## Cs<sub>2</sub>ZrI<sub>6</sub> (cesium zirconium iodide) [Fm-3m], element: Cs
PBEsol, harmonic results
lowest optical phonon frequency at Γ (PBEsol, negative if imaginary): 13 cm⁻¹
PBEsol wavenumber of the highest mode at q = 0 with no LO-TO correction: 180 cm⁻¹
PBEsol frequency of the softest cell-doubling mode (negative values denote imaginary modes): 15 cm⁻¹
PBEsol frequency of the most unstable phonon mode (negative, or 0 if no mode is unstable): 0 cm⁻¹
PBEsol highest phonon frequency ω<sub>max</sub>: 207 cm⁻¹
average phonon frequency (PBEsol): 68 cm⁻¹

## Rb<sub>2</sub>CuSb [Cmcm], element: Cu
PBEsol, harmonic results
lowest optical phonon frequency at Γ (PBEsol, negative if imaginary): 18 cm⁻¹
PBEsol wavenumber of the highest mode at q = 0 with no LO-TO correction: 246 cm⁻¹
PBEsol frequency of the softest cell-doubling mode (negative values denote imaginary modes): 9 cm⁻¹
PBEsol highest phonon frequency ω<sub>max</sub>: 249 cm⁻¹

## CsCu2SCl [R-3m], element: Cu
PBEsol, harmonic results
lowest optical phonon frequency at Γ (PBEsol, negative if imaginary): 31 cm⁻¹
PBEsol wavenumber of the highest mode at q = 0 with no LO-TO correction: 440 cm⁻¹
PBEsol frequency of the softest cell-doubling mode (negative values denote imaginary modes): 4 cm⁻¹
PBEsol frequency of the most unstable phonon mode (negative, or 0 if no mode is unstable): 0 cm⁻¹
PBEsol highest phonon frequency ω<sub>max</sub>: 441 cm⁻¹
average phonon frequency (PBEsol): 148 cm⁻¹